First-principles data

When ScHfSi (space group P63/mmc) is calculated with PBEsol, the conventional cell volume is 108.0 Å³ and the number of atoms in the cell is 6. When intermetallic LuScVFe$_{3}$ (space group P6$_{3}$mc) is calculated with r2SCAN, the cell volume is 381.1 Å³ and the number of formula units Z is 4. When laurite (RuS$_{2}$) is calculated with PBEsol, the cell volume V is 173.8 Å³, the number of formula units Z is 4 and the volume per atom is 14.48 Å³. We ran PET-OMAD-S (machine-learned potential) on Hg$_{2}$S$_{2}$Se$_{3}$Zn$_{3}$ (space group R3m) and found that its conventional cell volume (hexagonal axes) is 704.1 Å³ and its number of atoms in the cell is 30. We ran r2SCAN on the barium strontium iron selenide Ba$_{3}$SrFe$_{2}$Se$_{9}$ (space group P3m1) (remark: not the ground state) and found that its unit cell volume (15 atoms) is 443.8 Å³. When ZrTa3Si4 (space group Pmm2) is calculated with PBE, the unit cell volume is 133.0 Å³ and the number of atoms in the cell is 8. We ran GFN1-xTB (tight binding) on the indium gallium phosphide In$_{2}$Ga$_{3}$P$_{5}$ (space group Cm) and found that its conventional cell volume (20 atoms) is 472.9 Å³. We ran revPBE0 on LiZrRhGe (space group F-43m) and found that its unit cell volume (16 atoms) is 241.1 Å³ and its volume per atom is 15.07 Å³. We ran WC on zinc-blende CdS (space group F$\bar{4}$3m) and found that its unit cell volume is 199.0 Å³ and its number of formula units Z is 4. We ran AM05 on intermetallic TiMoCu (space group P4/nmm) and found that its unit-cell volume (Z = 2) is 85.06 Å³. We ran PET-OMAD-S (machine-learned potential) on LiLaCdSb2 (space group Pmmm) and found that its unit-cell volume (5 atoms) is 127.1 Å³. When the calcium lanthanum nickel germanide CaLaNi$_{4}$Ge$_{4}$ (space group P4/mmm) is calculated with HSE06, the cell volume V is 168.9 Å³ and the number of formula units Z is 1. We ran PBEsol on CuAl4GaO8 (space group R3m) and found that its unit-cell volume (hexagonal axes) is 397.3 Å³ and its number of formula units Z is 3. We ran r2SCAN on Ba4Mo3O10 (space group I4/mmm) and found that its cell volume V (Z = 2) is 486.5 Å³ and its volume per atom is 14.31 Å³. When the lead ruthenium oxide PbRu$_{2}$O$_{6}$ (space group P$\bar{3}$1m) is calculated with r2SCAN, the volume of the unit cell (Z = 1) is 121.7 Å³. When the cesium niobium fluoride Cs$_{2}$NbF$_{4}$ (space group I4/mmm) is calculated with HSE06, the volume of the unit cell (14 atoms) is 296.8 Å³ and the volume per atom is 21.20 Å³.